r2SCAN run on trigonal Pt2SrBa3O9 (P-3m1, no. 164) finished: bulk modulus = 119 GPa
r2SCAN run on hexagonal Sn5Mg(10-10) surface (P-62m, no. 189), 9.8 Å thick layer finished: computed band gap = 0.00 eV